Formula	Space group	Theory	Result
monoclinic RbCsCN2	#8	r²SCAN	electron mass (at 5° from [101]) 0.51 m_e; electron mass (at 4° from [10−1]) 0.61 m_e; electron mass (along b) 0.69 m_e
tetragonal PbRb2Cl2F4	#139	HSE06	calculated least direct gap 4.46 eV; calculated band gap with spin-orbit coupling 4.38 eV; calculated least direct gap with spin-orbit coupling 4.46 eV